First-principles data

CeNi2As2 (space group P4/nmm), (100) surface, 4.2 Å film
functional: DFT-PBEsol
computed band-gap energy: 0.00 eV

melt-quenched amorphous (ZrO2)0.76(Ta2O5)0.17(HfO2)0.07
functional: r2SCAN+rVV10
remark: a learned potential made the glass
electronic dielectric constant: 4.60
static relative permittivity: 22.8

TiSO (space group P21212, #18)
functional: r2SCAN+rVV10
remark: without LO-TO splitting
highest-frequency Γ mode without LO–TO splitting: 591 cm-1

Ag2BeSiS4 (space group I-4, #82), antisite Si on the S sublattice (Si_S), at the chemical potential limit most favorable to the defect
functional: r2SCAN with HSE06 band edges
remark: further charges may be stable
defect formation energy of the +4 charge state for E_F at the valence band edge: 2.99 eV
defect formation energy of the +3 charge state for E_F at the valence band edge: 3.12 eV
defect formation energy of the +2 charge state for E_F at the valence band edge: 3.24 eV
defect formation energy of the +1 charge state for E_F at the valence band edge: 3.30 eV
defect formation energy of the 0 charge state for E_F at the valence band edge: 4.23 eV
defect formation energy of the -1 charge state for E_F at the valence band edge: 6.02 eV

NaBa3TaO6 (space group R-3c, #167), N substituting for O (N_O)
functional: hybrid DFT (HSE06)
charge-state transition level (+2/+3) referenced to the VBM: 0.59 eV
charge-state transition level (+2/+3) under the CBM: 4.33 eV
charge-state transition level (0/+2) referenced to the VBM: 1.64 eV
charge-state transition level (0/+2) under the CBM: 3.28 eV
charge-state transition level (−1/0) referenced to the VBM: 2.15 eV
charge-state transition level (−1/0) under the CBM: 2.77 eV

praseodymium oxyselenide (Pr2O2Se) (space group P-3m1, #164)
functional: hybrid DFT (HSE06)
remark: 4f levels left out
computed band-gap energy: 3.15 eV

V3FeN (space group Cmcm, #63)
functional: DFT (r2SCAN)
formation energy: -0.57 eV atom⁻¹

MgCr2Ge4O12 (space group C2)
functional: r2SCAN+U shifted to the HSE06 gap
index of refraction along c at a wavelength of 589 nm: 1.84
refractive index at 589 nm for light polarized along b: 1.85
refractive index at 589 nm normal to the bc plane: 1.86

TbFe6Ga6 (space group Immm, #71)
functional: DFT (r2SCAN)
(ρλ)_max (worst transport axis): 27.7 ×10⁻¹⁶ Ω m²
current spin polarization: 65 %

silicon diselenide (SiSe2) (space group P21/c, #14), Se self-interstitial (Se_i)
functional: hybrid DFT (HSE06)
charge-state transition level (0/+1) referenced to the VBM: 0.36 eV
charge-state transition level (0/+1) under the CBM: 2.89 eV
charge-state transition level (−2/0) referenced to the VBM: 3.01 eV
charge-state transition level (−2/0) under the CBM: 0.23 eV

K2TeI6 (space group P21/c), Sr on K's site
functional: r2SCAN+rVV10 with HSE06 band edges
remark: further charges may be stable
charge-state transition level (0/+1) referenced to the VBM: 1.39 eV
charge-state transition level (0/+1) under the CBM: 0.78 eV

BeNi2Si (space group P4/mmm, #123)
functional: vdW-DF2
formation energy: -0.20 eV atom⁻¹

Mg2Zr3Pd3 (space group P63/mcm)
functional: DFT (r2SCAN)
real permittivity ε′ at 633 nm: -5.3
imaginary part of the relative permittivity at 633 nm: 21

Ge7Si (space group Pm), neutral Ge interstitial, 64-atom cell
functional: TPSS
remark: doubtful: the moment doesn't fit the electron count, so bands are partly filled on this k-mesh
total spin magnetic moment of the cell: 0.745 Bohr magnetons
maximum local spin moment: 0.098 Bohr magnetons

lithium triniobate (LiNb3O8) (space group P21/c, #14), Li_Nb–Nb_Li double antisite, charge: 0
functional: DFT (r2SCAN)
formation energy of a close antisite pair: 1.31 eV

InGeSe (space group R-3m), at 300 K
functional: r2SCAN+rVV10
median mean free path of heat-carrying phonons: 94 nm
median group velocity of heat-carrying phonons: 1.8 km/s
median τ of heat-carrying phonons: 55 ps